{"formula": "Y10PdAl3", "sg": "P6_3/mmc", "xc": "DFT (r2SCAN)", "energy above hull (E_hull) [meV per atom]": 7, "E_coh per atom [eV per atom]": 4.35, "DOS at EF [per eV per atom]": 0.77, "bare linear specific-heat coefficient γb [mJ/(mol K²)]": 25.3, "density [g/cm3]": 4.56}
{"formula": "Ag6SnBi", "sg": "Pmm2", "xc": "DFT (r2SCAN)", "energy above hull (E_hull) [meV per atom]": 50, "E_coh per atom [eV per atom]": 2.80, "DOS at EF [per eV per atom]": 0.25, "bare linear specific-heat coefficient γb [mJ/(mol K²)]": 4.72, "density [g/cm3]": 10.27, "DFT+SOC formation energy [eV per atom]": 0.061}
{"formula": "TiGeTe6", "sg": "C2/m", "xc": "r2SCAN+rVV10", "S_vib(50 K) [J/(mol K)]": 60.0, "S_vib(100 K) [J/(mol K)]": 146.4, "S_vib(200 K) [J/(mol K)]": 264.8, "S_vib(298 K) [J/(mol K)]": 340.0, "S_vib(600 K) [J/(mol K)]": 476.8, "S_vib(1000 K) [J/(mol K)]": 578.4}
{"formula": "CaCo2Si2", "sg": "I4/mmm", "case": "-1.2% biaxial strain in the (001) plane", "xc": "PBEsol+DMFT", "linear specific heat coefficient γ [mJ/(mol K²)]": 5.140}
{"formula": "MgHfPd2", "sg": "Fm-3m", "xc": "PBEsol+DMFT", "linear specific heat coefficient γ [mJ/(mol K²)]": 5.520}
{"formula": "La3SbN", "sg": "P4/mbm", "xc": "r2SCAN+rVV10", "energy above hull (E_hull) [meV per atom]": 32, "E_coh per atom [eV per atom]": 5.32, "DOS at EF [per eV per atom]": 0.66, "bare linear specific-heat coefficient γb [mJ/(mol K²)]": 7.80, "density [g/cm3]": 7.09, "DFT+SOC formation energy [eV per atom]": -1.266}
{"formula": "Ca2ZnIn2", "sg": "C2/m", "xc": "DFT (r2SCAN)", "energy above hull (E_hull) [meV per atom]": 33, "E_coh per atom [eV per atom]": 2.57, "DOS at EF [per eV per atom]": 0.54, "bare linear specific-heat coefficient γb [mJ/(mol K²)]": 6.35, "density [g/cm3]": 4.67}
{"formula": "Y7RuI12", "sg": "R-3", "xc": "r2SCAN+rVV10", "energy above hull (E_hull) [meV per atom]": 0.0, "E_coh per atom [eV per atom]": 4.14, "DOS at EF [per eV per atom]": 0.25, "bare linear specific-heat coefficient γb [mJ/(mol K²)]": 12.0, "density [g/cm3]": 5.05, "DFT+SOC formation energy [eV per atom]": -1.397}
{"formula": "CsInZr6F26", "sg": "P3m1", "xc": "a learned potential, harmonic, on a structure that the potential relaxed and DFT didn't", "first phononic band gap edge ratio from a machine-learned interatomic potential (upper/lower, 1 when there is no gap)": 1.03, "zero-point vibrational energy (ZPVE) from a machine-learning interatomic potential [meV per atom]": 54.5, "MLIP vibrational entropy S_vib at 298 K [J/(mol K)]": 799}
{"formula": "La6Co2Bi", "sg": "Immm", "xc": "DFT (r2SCAN)", "energy above hull (E_hull) [meV per atom]": 122, "E_coh per atom [eV per atom]": 4.16, "DOS at EF [per eV per atom]": 0.84, "bare linear specific-heat coefficient γb [mJ/(mol K²)]": 17.82, "density [g/cm3]": 7.10, "DFT+SOC formation energy [eV per atom]": -0.226}
{"formula": "Ta3PdCu", "sg": "I4mm", "xc": "DFT (r2SCAN)", "energy above hull (E_hull) [meV per atom]": 0.0, "E_coh per atom [eV per atom]": 6.54, "DOS at EF [per eV per atom]": 0.55, "bare linear specific-heat coefficient γb [mJ/(mol K²)]": 6.55, "density [g/cm3]": 14.7, "DFT+SOC formation energy [eV per atom]": -0.165}
{"formula": "ullmannite-type IrSbSe", "xc": "DFT (r2SCAN)", "constant-volume heat capacity at 50 K [J/(mol K)]": 17.7, "constant-volume heat capacity at 100 K [J/(mol K)]": 46.2, "constant-volume heat capacity at 200 K [J/(mol K)]": 65.4, "constant-volume heat capacity at 298 K [J/(mol K)]": 70.5, "constant-volume heat capacity at 600 K [J/(mol K)]": 73.8, "constant-volume heat capacity at 1000 K [J/(mol K)]": 74.4}
{"formula": "MoNiP", "sg": "P-62m", "xc": "DFT (r2SCAN)", "energy above hull (E_hull) [meV per atom]": 0.0, "E_coh per atom [eV per atom]": 5.14, "DOS at EF [per eV per atom]": 0.79, "bare linear specific-heat coefficient γb [mJ/(mol K²)]": 5.58, "density [g/cm3]": 8.47, "experimental value": "density = 8.26 g/cm³ (ordered Fe2P (C22) type, measured density)"}
{"formula": "CoRuP", "sg": "Pnma", "xc": "DFT (r2SCAN)", "energy above hull (E_hull) [meV per atom]": 0.0, "E_coh per atom [eV per atom]": 5.29, "DOS at EF [per eV per atom]": 0.51, "bare linear specific-heat coefficient γb [mJ/(mol K²)]": 3.63, "density [g/cm3]": 9.11}
{"formula": "Ta5RuPt4", "sg": "P4/mmm", "xc": "DFT (r2SCAN)", "energy above hull (E_hull) [meV per atom]": 51, "E_coh per atom [eV per atom]": 7.47, "DOS at EF [per eV per atom]": 0.66, "bare linear specific-heat coefficient γb [mJ/(mol K²)]": 15.7, "density [g/cm3]": 18.46, "DFT+SOC formation energy [eV per atom]": -0.585}
{"formula": "GdCoRuGe2", "sg": "I-4m2", "xc": "r2SCAN+DMFT at 600 K with a fixed double counting", "magnetic-ion PDOS normalized to the total DOS at the poorer DMFT gap edge (0 when the gap is absent or determined by a wide band) [%]": 0.00, "electronic heat capacity coefficient by DMFT [mJ/(mol K²)]": 5.60}